r2SCAN+U gives Mg2Mn3O8 (R-3m) a 3d orbital population per Mn atom (occupied states) of 4.8, a manganese 3d band centre (filled states only, valence band top at zero) of -3.76 eV, a 2p orbital population per O atom (occupied states) of 5.1 and an oxygen 2p band centre (filled states only, valence band top at zero) of -2.65 eV.
r²SCAN predicts that GaV3N2 (P6_3/mmc) has a cell volume per atom of 10.9 Å³ per atom.